Simulation summary

1. Rb3Pm2AcSe6 (C2/m): DFT-HSE06 (remark: 4f levels left out) theoretical VBM–CBM gap 2.88 eV
2. B₄Ca₂NOZn₄ (#65), cell parameters taken from Ca₂Co₄B₄ON: DFT (LDA) theoretical VBM–CBM gap 0.00 eV
3. C13H16N2O6 (P-1): DFT-HSE06 theoretical VBM–CBM gap 4.46 eV
4. Li4Ra3P4 (Immm): DFT-HSE06 theoretical VBM–CBM gap 1.05 eV
5. CCaFKO₃ (#187): GW (G₀W₀@r²SCAN) theoretical VBM–CBM gap 7.20 eV
6. Li₄NaO₆Re (#12): DFT-HSE06 theoretical VBM–CBM gap 3.71 eV
7. HgPb₅Se₆ (#12): B3PW91 theoretical VBM–CBM gap 1.06 eV
8. BeBr₄CsRb (#11): DFT-HSE06 theoretical VBM–CBM gap 5.86 eV